DFT results

formula & space group & functional & result \\
\hline
Co$_{3}$NiN & No. 221 & r²SCAN & NN Co–N separation 1.85 Å; NN Co–Ni separation 2.62 Å \\
HfRhIn & No. 189 & r²SCAN & NN Rh–In separation 2.68 Å; NN Hf–Rh separation 2.87 Å \\
Cu$_{2}$Au$_{7}$Al$_{2}$ & No. 71 & r²SCAN & NN Au–Al separation 2.58 Å; NN Cu–Al separation 2.61 Å \\
Li$_{2}$PaNpS$_{4}$ & No. 10 & r²SCAN & NN Li–S separation 2.71 Å; NN Pa–S separation 2.75 Å; NN Np–S separation 2.81 Å \\
LiAc$_{2}$TcO$_{6}$ & No. 14 & r²SCAN & NN Tc–O separation 1.93 Å; NN Li–O separation 2.07 Å; NN Ac–O separation 2.54 Å \\
NiPtBi$_{6}$ & No. 12 & r2SCAN+rVV10 & NN Ni–Bi separation 2.65 Å; NN Pt–Bi separation 2.75 Å \\
AcScNpO$_{6}$ & No. 163 & r2SCAN+U & NN Np–O separation 2.06 Å; NN Sc–O separation 2.11 Å; NN Ac–O separation 2.55 Å \\
Sr2Cu12Zn5 & R-3m & r²SCAN & first-neighbor distance r(Zn–Zn) 2.47 Å; NN Cu–Zn separation 2.49 Å; NN Sr–Cu separation 3.13 Å \\
La$_{2}$ScMg$_{3}$ & No. 123 & r²SCAN & NN Sc–Mg separation 3.12 Å; NN La–Mg separation 3.47 Å \\
CoBa₃ON₂ & P4/mmm & r²SCAN & NN Co–N separation 1.77 Å; NN Ba–O separation 2.67 Å; NN Ba–N separation 2.85 Å \\
K4LiReO6 & C2/m & r²SCAN & NN Re–O separation 1.86 Å; NN Li–O separation 2.15 Å; NN K–O separation 2.55 Å \\
Ca$_{4}$RuAg & No. 15 & r²SCAN & NN Ca–Ru separation 2.87 Å; NN Ca–Ag separation 3.14 Å \\
Rb$_{2}$VIBr$_{5}$ & No. 44 & r2SCAN+U+rVV10 & NN V–Br separation 2.47 Å; NN V–I separation 2.75 Å; NN Rb–I separation 3.67 Å; NN Rb–Br separation 3.68 Å \\
Zr$_{2}$FePtBi$_{2}$ & No. 122 & r²SCAN & NN Fe–Bi separation 2.68 Å; NN Zr–Fe separation 2.73 Å; NN Zr–Pt separation 2.77 Å \\
ZnIn2VO6 & P1 & r2SCAN+U & NN V–O separation 1.76 Å; NN Zn–O separation 1.97 Å; NN In–O separation 2.08 Å \\
MgFeCo & Imma & r²SCAN & NN Fe–Co separation 2.44 Å; NN Mg–Co separation 2.82 Å \\